Calculated properties

formula, space group, case, functional, remark, λep, average distance an electron travels between collisions at room temperature [nm]
orthorhombic V4CN3, Pmm2, on the lattice of Ta4CN3, r2SCAN meta-GGA, doubtful, 0.966, 0.921
Pd2GeSb, Pmc21, on the lattice of Rh2GeSb, r2SCAN meta-GGA, -, 0.589, 5.376
cubic ZnPtSn intermetallic, F-43m, on the lattice of MgPtSn, DFT (PBEsol), -, 0.508, 9.513
orthorhombic WRuIr2 intermetallic, Amm2, -, r2SCAN meta-GGA, -, 0.270, 13.41
cubic CaAg2La intermetallic, Fm-3m, on the lattice of CaMg2La, r2SCAN meta-GGA, -, 0.763, 3.145
cubic calcium indium oxide (Ca3InO), Pm-3m, at 4 GPa, DFT (PBEsol), -, 0.425, 4.562
ScAu4In, Cmmm, on the lattice of YAu4In, DFT (PBEsol), -, 0.368, 8.311